First-principles data

DFT (PBEsol) predicts that SnGe5S2Te4 (Cm, No. 8) (-1% uniaxial strain parallel to [100]) has a lowest optical phonon at the zone centre (negative if imaginary) of 43.76 cm⁻¹.
hybrid DFT (HSE06) predicts that B1 NaBr (after r2SCAN+rVV10 structural relaxation) has a theoretical band gap of 5.48 eV. In experiments on it, the band gap is 7.5 eV (NaCl structure).
DFT (PBEsol) gives chalcopyrite GaCuS2 a lattice constant a of 5.284 Å, a lattice constant c of 10.48 Å, a density of 4.480 g/cm³ and a mean distance to the nearest neighbour of 2.276 Å. Experimentally, it has a = 5.347, c = 10.474 Å (chalcopyrite, 298 K) and a density of 4.35 g/cm³ (chalcopyrite).
PBEsol+DMFT at 600 K with a fixed double counting predicts that LuScVFe3 (R3m) (double counting: fixed, bands: pbesol, kelvin: 600) has a magnetic ions' share of the states at the poorer edge of the gap by DMFT, taken as 0 if there is no gap or a wide band sets it of 0.00 %.
r²SCAN+rVV10 predicts that C2H7O8P2Yb (P-1) has a formation energy of -1.54 eV/atom.
DFT (r2SCAN) gives RhPdF6 (R-3, No. 148) a gap slope with pressure of 16.2 meV/GPa, a theoretical gap slope with log volume of -0.85 eV, a theoretical least direct gap slope with log volume of -0.89 eV, a log moment slope with log volume of 1.18 and a hydrostatic bulk modulus of 52.4 GPa.
DFT (r2SCAN) gives Zn3CdGe2O8 (R-3m, No. 166) (remark: without LO-TO splitting) a highest zone-center phonon frequency of 749 cm-1.
DFT (PBEsol) predicts that Zn4AuAgNi6 (I4/mmm, No. 139) has a bulk modulus of 176 GPa.
r²SCAN+U predicts that Cr2FeBiO8 (C2/m, No. 12) has a hole mass (at 21° from [101]) of 1.0 m_e, a hole mass (along b) of 1.7 m_e and a hole mass (at 17° from [10−1]) of 2.7 m_e.
WC predicts that MoNb5CN5 (P3m1, No. 156) has a density of states within about 0.4 eV of the Fermi level of 0.265 states/eV per atom.
DFT (r2SCAN) predicts that Cr2ZrCP (Cmcm, No. 63) has a band centre from the Fermi level (filled shells, P 3p) of -5.23 eV.
DFT (r2SCAN) predicts that PdAgBaF6 (P1, No. 1) has a mean phonon frequency (Ag) of 61 cm-1, a mean phonon frequency (Ba) of 103 cm-1, a mean phonon frequency (Pd) of 218 cm-1 and a mean phonon frequency (F) of 259 cm-1.
r²SCAN+rVV10 predicts that InBiAg2S4 (Pmn21, No. 31) has a field gradient Vzz (In) of -6.20 ×10²¹ V/m², a field gradient's asymmetry (In) of 0.62, a quadrupole coupling size (In) of 116 MHz and a highest NQR line (In) of 18.7 MHz.
DFT-LDA predicts that TaTiGe (P4/nmm, No. 129) (lattice parameters set to HfTaGe values) has a density of states within about 0.2 eV of the Fermi level of 0.621 states/eV per atom.
r²SCAN+rVV10 predicts that La6SbAs3Se2 (C2/m, No. 12) has a states at Fermi level with spin-orbit coupling of 0.32 per eV per atom.
hybrid DFT (HSE06) predicts that AlNi3LiO5 (C2/m, No. 12) has a Young's modulus in HSE06 of 286 GPa, a shear modulus in HSE06 of 114 GPa, a bulk modulus in HSE06 of 192 GPa and an acoustic impedance of 43.76 MRayl.
HSE06+SOC predicts that holes in AgCaAs (P-62m, No. 189) has a Seebeck coefficient at 300 K (doping 1e+18 per cm³) of 115 μV/K, a Seebeck coefficient at 300 K (doping 1e+19 per cm³) of 109 μV/K and a Seebeck coefficient at 300 K (doping 1e+20 per cm³) of 29 μV/K.
DFT (r2SCAN) predicts that SnAg2BaS2Se2 (C2, No. 5) ((001) biaxial strain, ε = -1%) has a lowest optical phonon at the zone centre (negative if imaginary) of 40.37 cm⁻¹.
DFT (r2SCAN) gives BiAgMg3 (P21/m, No. 11) an elastic constant (C11) of 65.9 GPa, an elastic constant (C12) of 24.2 GPa, an elastic constant (C13) of 36.1 GPa, an elastic constant (C22) of 80.5 GPa, an elastic constant (C23) of 31.8 GPa and an elastic constant (C33) of 74.9 GPa.
DFT (r2SCAN) predicts that Mn3Fe2Si3 (P63/mcm) has a density of 6.15 g/cm³, an energy above competing phases of -14 meV/atom, a cohesive energy of 4.49 eV/atom and a states at Fermi level of 0.39 per eV per atom.
DFT-LDA gives ZrO2 (P42/nmc, No. 137) (applied [100]–[001] shear of +2.25%) a theoretical band gap of 3.97 eV. In experiments on unstrained ZrO2 (tetragonal, P42/nmc), the band gap is 5.8 eV.
DFT (r2SCAN) gives a Ni9Y2La(0001) slab (R-3m, No. 166) (3 Ni termination above Y and, on the other side, LaNi2 termination above 3 Ni) a mean surface energy of 1.66 J/m² and a mean tensile surface stress averaged over directions of 1.8 N/m.
DFT (r2SCAN) gives Pt2SrS4 (P21/m, No. 11) a static dielectric constant of 25.4.
r²SCAN+rVV10 predicts that K4H2S (I41/amd, No. 141) has a field gradient Vzz (K) of -1.76 ×10²¹ V/m², a field gradient's asymmetry (K) of 0.73, a quadrupole coupling size (K) of 2.56 MHz, a highest NQR line (K) of 1.39 MHz, a field gradient Vzz (H) of -0.051 ×10²¹ V/m² and a field gradient's asymmetry (H) of 0.47.
PET-OMAD-S (machine-learned potential) gives W3V (Immm, No. 71) a bulk modulus of 266 GPa.
rev-vdW-DF2 predicts that P4SeO7 (P-1) (at 8 GPa) (remark: doubtful) has a hole mass (harmonic mean over directions) of 1.497 m_e.
DD-RSH-CAM gives HfAs2O6F2 (P-3m1, No. 164) a theoretical smallest direct gap of 8.768 eV.
r²SCAN+D3(BJ) gives an atomically thin sheet of Sc2PTe2 (R-3m, No. 166) (number of layers: 2) a density of states within about 0.2 eV of the Fermi level of 0.461 states/eV per atom.
r²SCAN+rVV10 with HSE06 band edges predicts that the MgF2(100) (rutile structure)–W(110) interface has an electron barrier of 2.81 eV.
DFT (r2SCAN) predicts that Zr3Tl2OF12 (R-3m, No. 166) has a mean Bader charge (Tl) of 0.93 e, a mean Bader charge (Zr) of 2.87 e, a mean Bader charge (O) of -1.27 e and a mean Bader charge (F) of -0.77 e.
DFT (r2SCAN) gives InSc2RbS4 (P-6m2, No. 187) an energy above hull of 58 meV/atom, a cohesive energy of 4.63 eV/atom and a density of 3.71 g/cm³.
MACE-MPA-0+D3(BJ) (machine-learned potential) predicts that TiNBr (R-3m, No. 166) (-2% uniaxial strain parallel to [11-20]) (remark: without LO-TO splitting) has a highest zone-center phonon frequency of 527 cm-1.